Calculated properties

r2SCAN run on Ag2InGa2 (C2/m) finished: unit-cell volume = 204.1 Å³, number of formula units Z = 2
MACE-MPA-0 (machine-learned potential) run on Hf4AuCu2Ga (R-3m) finished: volume of the unit cell (hexagonal axes, 24 atoms) = 430.6 Å³
r2SCAN run on CaIrAl (Cmcm) finished: unit cell volume = 238.9 Å³, number of formula units Z = 4, volume per atom = 19.91 Å³
r2SCAN run on Y4BiSb3 (R-3m) finished: volume of the unit cell (hexagonal axes) = 728.4 Å³, number of atoms in the cell = 24
rigid-ion Morse (force field) run on Co2GeO4 (Fd-3m) finished: unit cell volume (56 atoms) = 581.5 Å³, volume per atom = 10.38 Å³
r2SCAN run on BiMg2ZrO6 (R3) finished: cell volume (hexagonal axes, Z = 3) = 360.6 Å³
r2SCAN run on V5Cr2B12 (Immm) finished: unit cell volume = 300.6 Å³, number of formula units Z = 2, volume per atom = 7.910 Å³
HSE12s run on Cu2TlAlS4 (I-42m) finished: cell volume (Z = 2) = 327.1 Å³, volume per atom = 20.44 Å³